Computed values

Formula, Space group, Functional, Remark, Result
cubic HfZrCu4, F-43m, DFT (PBEsol), -, lowest optical phonon at the zone centre (negative if imaginary) 81.92 cm⁻¹
cubic TiTaWCo, F-43m, EAM (force field), without LO-TO splitting, highest zone-center phonon 247 cm-1